Calculated properties

TiRu (R-3m)
functional: DFT-LDA
unit cell volume (hexagonal axes, Z = 3): 82.76 Å³
volume per atom: 13.79 Å³

B20 RuGe (P213)
functional: DFT (PBEsol)
unit cell volume: 112.6 Å³
number of atoms in the cell: 8